Compound & Symmetry & Method & Remark & Result \\
\hline
tetragonal CoNiIr4 & P4/mmm & BLYP & another spin order may be lower & total magnetic moment 1.18 μB per formula unit \\
orthorhombic Ag2PbGeS4 & Ama2 & DFT-HSE06 & - & magnetic moment 0.00 μB/formula unit \\
Rb2NaHoF6 & I4/m & CAM-B3LYP & other calculations of this phase find no net moment & net moment 4.0 μB/formula unit \\
rhombohedral lutetium(III) sulfide & R-3m & rev-vdW-DF2 & - & total spin moment 0.00 μB per formula unit \\
rhombohedral PbFe2O4 & R3 & r²SCAN+U & - & net moment 0.00 μB/formula unit \\
Ba3Hf2O7 & Cmmm & HSE06+D3 & - & net moment per formula unit 0.00 μB \\
monoclinic NbBr2 & C2/m & r²SCAN+rVV10 & - & total magnetic moment 0.00 μB per formula unit \\
orthorhombic KCu2TaSe4 & Ama2 & r²SCAN+rVV10 & - & total magnetic moment 0.00 μB/formula unit \\
tetragonal UNi2Ge2 & I4/mmm & DFT-r2SCAN & - & net moment per formula unit 0.00 μB \\
rhombohedral CrSi15N32 & R-3 & DFT-r2SCAN & the magnetic order is undecided & total spin moment 2.00 μB/formula unit \\
Rb4PdPtAs2 & C2/m & r²SCAN+rVV10 & - & magnetic moment 1.05 μB per formula unit \\
tetragonal CsCuCd2Se3 & P42/mmc & r²SCAN+rVV10 & - & magnetic moment 0.00 μB per formula unit \\
cubic nickel iodine boracite (Ni3B7O13I) & - & r²SCAN+U & - & magnetic moment per formula unit 0.00 μB \\
Rh5Pt2Al6 & R-3m & DFT-r2SCAN & - & magnetic moment 0.00 μB per formula unit \\
rhombohedral SrSn3Te4 & R-3m & r²SCAN+rVV10 & - & total magnetic moment 0.00 μB/formula unit \\
trigonal Fe5Ge & P-3m1 & DFT-r2SCAN & - & total magnetic moment 12.87 μB per formula unit \\
CsAlPoTe & I212121 & HSEsol & - & net moment 0.00 μB/formula unit \\
tetragonal MnCu8 & I4/mmm & DFT-r2SCAN & - & total spin moment 0.00 μB per formula unit \\
Hf7Ir2Te2 & Imm2 & DFT-r2SCAN & - & magnetic moment 0.00 μB/formula unit \\
cubic TiGeF6 & Fm-3m & DFT-r2SCAN & - & total magnetic moment 0.00 μB/formula unit \\
tetragonal Ta4CrRu3 & P4/mmm & DFT-r2SCAN & - & magnetic moment per formula unit 0.51 μB \\
wurtzite zinc(II) oxide & - & r²SCAN+rVV10 & - & total magnetic moment 0.00 μB per formula unit \\
monoclinic niobium dioxide bromide & P21/m & HSE06+D3 & - & net magnetic moment 0.00 μB per formula unit \\
tetragonal Nb6VCr & I4/mmm & DFT-r2SCAN & - & magnetic moment 0.10 μB per formula unit \\
triclinic AgCd4Sc(BF4)4F12 & P-1 & HSEsol & - & net moment 0.00 μB/formula unit \\
trigonal HfZr2VTe8 & P3m1 & rev-vdW-DF2 & another spin order may be lower & magnetic moment 1.31 μB per formula unit \\
cubic Ni2ZnGe3 & Pn-3m & DFT-r2SCAN & - & net magnetic moment 0.00 μB per formula unit \\
tetragonal lanthanum copper oxyselenide & P4/nmm & DFT-r2SCAN & - & net magnetic moment 0.00 μB per formula unit \\
manganese aluminium boride MAB phase & - & optB88-vdW+SOC & other calculations of this phase find no net moment & magnetic moment 0.55 μB per formula unit \\
tetragonal Ti2Mn2Co2GaAl & P-4m2 & DFT (LDA) & another spin order may be lower & net magnetic moment 1.84 μB per formula unit \\
A15 V3Ge & - & revPBE+D3 & - & net moment per formula unit 0.00 μB \\
rhombohedral dihafnium nitride & R-3m & rev-vdW-DF2 & - & net magnetic moment 0.00 μB per formula unit \\